Computed values

We ran PBEsol on Sc2AlN3 (Immm) and found that its G_VRH is 159.7 GPa, its isotropic Young's modulus in the Voigt–Reuss–Hill (VRH) scheme is 386.4 GPa, its Poisson's ratio (Hill) is 0.210, its longitudinal wave speed c_L in a polycrystal is 10.09 km/s and its v_t (polycrystal) is 6.113 km/s.
When ordered K0.25Na0.75Cl (Pm-3m) is calculated with PBE, the G_VRH is 12.53 GPa, the isotropic Young's modulus in the Voigt–Reuss–Hill (VRH) scheme is 31.54 GPa, the frequency of the highest optical mode at Γ in the computed cell is 226.6 cm-1, the ΔE_mix vs. Fm-3m NaCl and Fm-3m KCl is 40.85 meV per atom, the Poisson's ratio (Hill) is 0.258 and the longitudinal wave speed c_L in a polycrystal is 4.375 km/s.
We ran PET-OMAD-S (machine-learned potential) on ilmenite MgTiO3 and found that its G_VRH is 87.32 GPa, its isotropic Young's modulus in the Voigt–Reuss–Hill (VRH) scheme is 223.3 GPa, its stiffness matrix element C11 is 320.8 GPa, its stiffness matrix element C12 is 140.4 GPa, its stiffness matrix element C13 is 90.26 GPa and its stiffness matrix element C33 is 253.6 GPa.
When CuPt-ordered In0.5Ga0.5P is calculated with PET-OMAD-S (machine-learned potential), the G_VRH is 33.94 GPa, the isotropic Young's modulus in the Voigt–Reuss–Hill (VRH) scheme is 87.67 GPa, the stiffness matrix element C11 is 119.9 GPa, the stiffness matrix element C12 is 46.47 GPa, the stiffness matrix element C13 is 40.24 GPa and the stiffness matrix element C33 is 137.5 GPa.
We ran SevenNet-0 (machine-learned potential) on HfZrTiN3 (I4mm) and found that its G_VRH is 110.0 GPa, its isotropic Young's modulus in the Voigt–Reuss–Hill (VRH) scheme is 292.4 GPa, its stiffness matrix element C11 is 441.2 GPa, its stiffness matrix element C12 is 277.5 GPa, its stiffness matrix element C13 is 168.4 GPa and its stiffness matrix element C33 is 466.1 GPa.
When K2Te (Fm-3m) is calculated with PBEsol, the G_VRH is 6.98 GPa, the isotropic Young's modulus in the Voigt–Reuss–Hill (VRH) scheme is 18.08 GPa, the stiffness matrix element C11 is 24.59 GPa, the stiffness matrix element C12 is 9.91 GPa and the stiffness matrix element C44 is 6.74 GPa.
We ran PBEsol on NaCl-type KBr (under 1.5 GPa pressure) and found that its G_VRH is 9.33 GPa, its isotropic Young's modulus in the Voigt–Reuss–Hill (VRH) scheme is 24.59 GPa, its stiffness matrix element C11 is 54.97 GPa, its stiffness matrix element C12 is 6.37 GPa and its stiffness matrix element C44 is 4.27 GPa. In experiments on KBr (Fm-3m) at ambient pressure, the Young's modulus is 27 GPa, the C11 is 35 GPa (single crystal, 298 K, adiabatic) and the C12 is 5.8 GPa (adiabatic). In experiments on KBr (rock salt, Fm-3m) at ambient pressure, the shear modulus is 7.94 GPa (293 K, Hill average of single-crystal constants, resonance). In experiments on KBr (rock-salt, Fm-3m) at ambient pressure, the C44 is 5.1 GPa (single crystal, 293 K).
We ran PET-MAD-S 1.6 (machine-learned potential) on Ta5AlC6 (Pmmm) and found that its G_VRH is 173.3 GPa and its isotropic Young's modulus in the Voigt–Reuss–Hill (VRH) scheme is 429.4 GPa.